Simulation summary

Crystal & Functional & Remark & Result \\
\hline
aluminum (111) on trigonal silica (01-11) & r²SCAN+rVV10 & this method failed a lab check: work of separation & work of separation 1.04 J/m² \\
LaCd (110) on Ca3GeO (121) & r²SCAN+rVV10 & this method failed a lab check: work of separation & work of separation 1.16 J/m² \\
magnesium telluride (11-20) on lead metaantimonate (10-12) & r²SCAN+rVV10 & - & work of separation 1.43 J/m²; shortest distance across 1.93 Å; interface dipole 0.397 eV \\
yttrium phosphide (100) on cadmium oxide (100) & r²SCAN+rVV10 & this method failed a lab check: work of separation & work of separation 1.27 J/m² \\